{"formula": "orthorhombic intermetallic Rb3AuPb4", "sg": "Pmmn, No. 59", "case": "(100) surface, outermost layer Pb, subsurface Rb3AuPb2", "xc": "r²SCAN", "Δz of surface Pb (positive away from the slab center) [Å]": -0.09}